First-principles data

Q: What does r2SCAN+rVV10 give for the cubic LuRh2(110)/cubic Cs2TeCl6(110) interface (remark: this method failed a lab check: work of separation)?
A: The work of separation is 2.39 J/m².

Task: estimate the r2SCAN result for Ca2RhGa2 (C2/m).
Answer: states at the Fermi level per eV per atom of its element (Ca 3d) 0.29, states at the Fermi level per eV per atom of its element (Rh 4d) 0.35, states at the Fermi level per eV per atom of its element (Ga 4s) 0.031 and states at the Fermi level per eV per atom of its element (Ga 4p) 0.52

Q: What does PBEsol give for cubic IrAsS (#198) (cell parameters taken from IrSbS) (remark: without LO-TO splitting)?
A: The highest zone-center phonon is 324 cm-1.

Q: What does r2SCAN+rVV10 give for SiAlMgCaOxNy glass (Si:Al:Mg:Ca = 61:15:13:11, O:N = 55:45) (remark: a learned potential made the glass)?
A: The electronic dielectric constant is 3.18 and the static dielectric constant is 8.69.

Q: What does HSE06 give for monoclinic BaZnBe2F8 (#12)?
A: The theoretical band gap is 8.5 eV.

Task: estimate the r2SCAN result for triclinic Ba6Nb2O11 (#1) (remark: signs depend on the cell's orientation).
Answer: Pockels coefficient (r42) -0.19 pm/V, Pockels coefficient (r41) -0.14 pm/V, Pockels coefficient (r63) 0.13 pm/V, Pockels coefficient (r53) 0.05 pm/V, Pockels coefficient (r31) -0.03 pm/V and Pockels coefficient (r33) -0.01 pm/V

Q: What does r2SCAN+rVV10 give for monoclinic C12HNF10 (#5)?
A: The electrons per atom (filled shells, F 2p) is 5.2 and the band centre from the valence band top (filled shells, F 2p) is -6.72 eV.

Task: estimate the r2SCAN+rVV10 result for triclinic C10H16ClN3O3 (#2).
Answer: electron effective mass 24.00 m_e

Task: estimate the HSE06 result for monoclinic AsN (#8).
Answer: theoretical band gap 2.3 eV

Q: What does r2SCAN+U give for tetragonal KCrF3 (#123)?
A: The distance to the next valence band of its spin is 1.25 eV.

Q: What does r2SCAN give for tetragonal Sr2PtZn3Sn4 (#115)?
A: The states at Fermi level with spin-orbit coupling is 0.34 per eV per atom.

Q: What does HSE06 give for NaNpW2O8 (I-4)?
A: The theoretical least direct gap is 2.47 eV.

Q: What does AM05 give for Rh-site Pd in cubic LiZrRhSn (#216) (1 of 8 replaced) (remark: doubtful: it includes the strain energy of another functional's geometry)?
A: The substitution energy is 1.1 eV.

Q: What does r2SCAN+D3(BJ) give for orthorhombic H2HgNCl (#51) (-0.5% strain applied along the [010] axis) (remark: without LO-TO splitting)?
A: The highest zone-center phonon is 3368 cm-1.

Task: estimate the r2SCAN result for tetragonal BaCaGa (#107) (remark: metallic, and in good metals electrons carry most of the heat).
Answer: electronic thermal conductivity by Wiedemann Franz at 300 K 16 W/(m K), bulk over shear modulus 1.46, longitudinal sound speed 3.28 km/s, transverse sound speed 1.96 km/s, mean sound speed 2.17 km/s, Debye temperature 195 K and minimum lattice thermal conductivity 0.37 W/(m K)

Q: What does r2SCAN+U+rVV10 give for K3Na3FeCl8 (C2/m)?
A: The electron density of states mass is 6.5 m_e, the effective density of conduction states at 300 K is 4.2e+20 per cm³, the distance to the next conduction band of its spin is 0.19 eV, the distance to the conduction bottom of the other spin is 0.86 eV, the hole density of states mass is 10 m_e and the effective density of valence states at 300 K is 8.1e+20 per cm³.